Computed values

## Sc2BaSi3O10 [P21/m, No. 11], scandium-on-barium antisite
r2SCAN with HSE06 band edges results
emission width at 300 K (hole capture at charge 0): 0.68 eV

## ZrS2 [P63mc, No. 186], niobium-on-zirconium substitution
r2SCAN+rVV10 with HSE06 band edges results
emission width at 300 K (hole capture at charge 0): 0.32 eV

## zinc-blende AlSb, oxygen-on-antimony substitution
r2SCAN+rVV10 with HSE06 band edges results
remark: further charges may be stable
emission width at 300 K (electron capture at charge +1): 0.28 eV

## chalcopyrite InAgS2, sulfur-on-indium antisite
HSE results
emission width at 300 K (hole capture at charge -1): 0.29 eV